At the r2SCAN level, KBe2(BO3)F2 [R-3c] (at a temperature of 300 K) shows a force from third-order IFCs as % of that from second-order IFCs at classical thermal displacements of 14.

At the SevenNet-l3i5 (machine-learned potential) level, CoNi2Al3 [P-3m1] shows a volume of 11.9 Å³ per atom.

According to r2SCAN+U, Ba2Sr6MnTi7O22 [Cmm2] has an electric field gradient (EFG) V_zz at barium nuclei of 8.14 ×10²¹ V/m², a η_Q(Ba) of 0.00, an absolute value of the nuclear quadrupole coupling constant of barium of 46.4 MHz, a highest NQR transition frequency for Ba of 23.2 MHz, an electric field gradient (EFG) V_zz at manganese nuclei of 14.9 ×10²¹ V/m² and a η_Q(Mn) of 0.05.

At the r2SCAN level, La7Co2Zn2 [Cmmm] shows an electric field gradient (EFG) V_zz at cobalt nuclei of -4.70 ×10²¹ V/m², a η_Q(Co) of 0.51, an absolute value of the nuclear quadrupole coupling constant of cobalt of 47.7 MHz, a highest NQR transition frequency for Co of 9.95 MHz, an electric field gradient (EFG) V_zz at zinc nuclei of 2.30 ×10²¹ V/m² and a η_Q(Zn) of 0.01.

At the r2SCAN level, a neutral Ge vacancy in YFe4Ge2 [P42/mnm] (Ge-rich) shows a defect formation enthalpy ΔH_f of 2.44 eV.

According to r2SCAN with spin–orbit coupling, Cu2Mn3TiS8 [R-3m] has a μ_orb of Cu (spins ∥ c) of 0.013 μB, a μ_orb of Ti (spins ∥ c) of -0.005 μB, a Cu orbital moment for magnetization along the a axis of 0.012 μB and a Ti orbital moment for magnetization along the a axis of -0.006 μB.

According to r2SCAN+rVV10, a small hole polaron in AuPS4 [P-1] (remark: no self-trapped carrier was found) has a polaron binding energy of 0.00 eV.

According to r2SCAN, AlTi3N2 MAX phase has a C11 of 374 GPa, a C12 of 96.5 GPa, a C13 of 112 GPa, a C33 of 356 GPa and a C44 of 143 GPa.

At the r2SCAN with spin–orbit coupling level, SrV2O6 [P-31m] shows an intrinsic carrier conc. (T = 900 K) of 6.1e+15 cm⁻³.

At the r2SCAN level, Y3Co4B4C3 [I4/mmm] shows an electric field gradient (EFG) V_zz at cobalt nuclei of 3.62 ×10²¹ V/m², a η_Q(Co) of 0.40, an absolute value of the nuclear quadrupole coupling constant of cobalt of 36.7 MHz and a highest NQR transition frequency for Co of 7.74 MHz.

According to r2SCAN+rVV10 with HSE06 band edges, O on Se's site in Ba2P2Se6 [P21/c] (site 4e at 0.15 0.2 0.96) (remark: further charges may be stable) has a number of unpaired electrons in the +1 charge state of 1 and a number of unpaired electrons in the 0 charge state of 0.00.

At the r2SCAN level, Fe4RhIr3 [Pmmm] shows an electric field gradient (EFG) V_zz at rhodium nuclei of -1.80 ×10²¹ V/m² and a η_Q(Rh) of 0.18.

According to r2SCAN+rVV10, CaSnCl4 [C2/m] has a mean distance between the chlorine site and the 3 closest atoms of 2.797 angstrom.

At the optPBE-vdW level, the (100) surface of AgSbS2 [Pnma] (6.2 Å film) (remark: doubtful: it includes the strain energy of another functional's geometry) shows a surface energy γ of 0.44 J/m2.

At the SG4 level, BiIn3S2Te4 [R3m] (remark: doubtful: it includes the strain energy of another functional's geometry) shows a ΔH_f of -0.24 eV per atom.

According to r2SCAN, DyZn2 [Imma] has a % change in a per 1% change in cell volume of 0.27, a percentage b-axis strain at 1% volumetric strain of 0.36 and a % change in c per 1% change in cell volume of 0.37.

According to HSE06, ordered Sn0.75Ge0.25Se [Pmc2_1] has a theoretical smallest direct band-gap energy E_g,dir of 1.40 eV and a bandgap calculated with spin–orbit coupling (SOC) of 1.09 eV.

At the r2SCAN level, YbPb3 [Pm-3m] shows a C11 of 69.3 GPa, a C12 of 35.8 GPa and a C44 of 22.1 GPa.

According to WC, CaPdAuP2 [I-4m2] has a theoretical VBM–CBM gap of 0.00 eV.

At the r2SCAN+U+rVV10 level, Mn(HSO4)2·H2O [P21/c] shows an energy above the convex hull of 0.0 meV per atom and a mass density of 2.74 g/cc.

According to r2SCAN with spin–orbit coupling, electrons in ZnBeS2 [P-4m2] has a thermopower at 600 K for a doping level of 1e+18 cm⁻³ of -576 μV K⁻¹, a thermopower at 600 K for a doping level of 1e+19 cm⁻³ of -380 μV K⁻¹, a thermopower at 600 K for a doping level of 1e+20 cm⁻³ of -198 μV K⁻¹ and a thermopower at 600 K for a doping level of 1e+21 cm⁻³ of -72 μV K⁻¹.

According to r2SCAN0, HfMoO4 [P2/c] has a volume of 11.7 Å³ per atom.

At the r2SCAN level, BaRh2P2 [I4/mmm] shows a magnetization M of 0.00 Bohr magnetons per atom.

According to r2SCAN+rVV10, Pd3AuBi8 [R-3] has a mean imaginary part of the interband dielectric function from 800 to 2500 nm of 61.

At the r2SCAN level, ScAu [Cmcm] shows a σ_abs/V for a small spherical nanoparticle in water at λ = 400–700 nm of 24 μm²/μm³ and a σ_abs/V for a small spherical nanoparticle in water at λ = 700–1350 nm of 5.0 μm²/μm³.

According to HSE06 fit to orders, MoF3 [Cmcm] (transition: Néel) has a Curie–Weiss temperature Θ_CW from a spin-model fit to HSE06 energies of magnetic orders of -164 K.

According to HSE06+D3, C6H16Al2Cl4N2 [P-1] (uniaxial strain ∥ [010]: +0.5%) has a theoretical VBM–CBM gap of 7.00 eV.

At the r2SCAN level, Sc3Co2Si3 [Cmcm] shows a shear modulus μ of 86.2 GPa, an elastic modulus of 211 GPa, a ν of 0.22, a mass density of 4.49 g/cc, a B of 126 GPa and a Ranganathan–Ostoja-Starzewski anisotropy index of 0.09.

According to r2SCAN+U, Cr2PaSbO8 [I-4m2] has a hole effective density of states (Nv) at room temperature of 4.2e+19 cm⁻³, a VB1–VB2 splitting in the spin channel of the VBM of 0.50 eV and an absolute energy difference between the majority- and minority-spin VBMs of 0.75 eV.

At the HSE06 level, Sr2LaWO6 [P-1] shows a theoretical VBM–CBM gap of 0.54 eV.

According to r2SCAN, Ti4Mn2Si5 [Ibam] has a Ti 3d projected DOS at the Fermi level (states/eV per Ti atom) of 0.61, a Mn 3d projected DOS at the Fermi level (states/eV per Mn atom) of 0.45 and a Si 3p projected DOS at the Fermi level (states/eV per Si atom) of 0.076.

At the r2SCAN level, CsBiGeO4 [P2_1/m] shows a Cs 5p electron count per atom (filled states) of 5.9, a VBM-referenced center of mass of the occupied Cs 5p partial DOS of -6.68 eV, a Bi 6s electron count per atom (filled states) of 1.7, a VBM-referenced center of mass of the occupied Bi 6s partial DOS of -8.11 eV, a Bi 6p electron count per atom (filled states) of 1.4 and a VBM-referenced center of mass of the occupied Bi 6p partial DOS of -3.22 eV.